Calculations on tetragonal cesium vanadium oxide CsV7O16 (P-4) with r²SCAN (remark: the magnetic order is undecided) yield a total magnetic moment of 2.76 μB/formula unit.
Calculations on rhombohedral CuOCN (R3m) with r2SCAN+rVV10 yield a total magnetic moment of 0.00 μB/formula unit.
With r2SCAN+U, we obtain for orthorhombic nickel manganese fluoride NiMnF4 (Pmc2_1) a total magnetic moment of 3.0 μB/formula unit.
With MS-B86bl, we obtain for Eu2Au4GaGe3 (P-4m2) (remark: another spin order may be lower) a total magnetic moment of 13.64 μB/formula unit.